## pirquitasite (Ag2ZnSnS4) (I-4), gadolinium atom occupying a silver lattice site, Wyckoff 2c, x = 0, y = 0.5, z = 0.25, in the chemical potential limit that most favors the defect
r²SCAN with HSE06 band edges results
ΔE_f(q = 0) with the Fermi energy at the VBM: 2.64 eV

## MgZn3Se4 (I-42m), N on Se's site, in the growth that favours it most
r²SCAN with HSE06 band edges results
remark: further charges may be stable
ΔE_f(q = +1) with the Fermi energy at the VBM: 3.45 eV
ΔE_f(q = 0) with the Fermi energy at the VBM: 2.90 eV
ΔE_f(q = -1) with the Fermi energy at the VBM: 3.10 eV